| Compound | Symmetry | Case | Method | Remark | Result |
|---|---|---|---|---|---|
| Na2InGaTe4 | Amm2 | - | WC | doubtful | hole effective mass (harmonic mean over directions) 1.008 m0 |
| amorphous B0.9Si0.1O1.55 on 4H-SiC | - | - | r2SCAN with hybrid band edges | a learned potential made the glass | valence band offset (barrier for holes) 3.758 eV |
| SrZn(SeO₄)₂ | No. 148 | valence-band holes | HSE06 + SOC | The holes are so heavy that they may hop rather than move in bands, which the calculation assumes | Seebeck coefficient α for a doping density of 1e+18/cm³ at 600 K 874 μV K⁻¹; Seebeck coefficient α for a doping density of 1e+19/cm³ at 600 K 676 μV K⁻¹; Seebeck coefficient α for a doping density of 1e+20/cm³ at 600 K 477 μV K⁻¹; Seebeck coefficient α for a doping density of 1e+21/cm³ at 600 K 279 μV K⁻¹ |
| RaSnCl₆ | No. 148 | - | HSE06+BSE | - | lowest direct exciton binding energy 1.429 eV; first bright exciton energy EX 3.175 eV; index of refraction n at a wavelength of 589 nm accounting for electron-hole attraction 1.959 |
| a-SbTeSe (atomic ratio Sb:Te:Se = 57:28:15) | - | - | r2SCAN+rVV10 | a learned potential made the glass | harmonic lattice specific heat CV at 500 K 0.211 J/(g K); harmonic lattice specific heat CV at 600 K 0.212 J/(g K) |
| Rb₂Sc₂As₂O | No. 139 | - | r2SCAN+rVV10 | - | average QTAIM charge of Rb 0.72 e; average QTAIM charge of Sc 1.76 e; average QTAIM charge of As -1.76 e; average QTAIM charge of O -1.45 e |
| Au₃Ga₂B | No. 25 | cell parameters taken from Ir₃Ga₂B | r2SCAN+SOC | - | mean density of states in a window of roughly ±0.2 eV centred on EF 0.255 states/eV per atom |
| Cs₂NdTmSe₄ | No. 10 | - | r2SCAN+rVV10 | 4f levels left out | distance to the convex hull 10 meV/atom; D_calc 5.70 g/cm3 |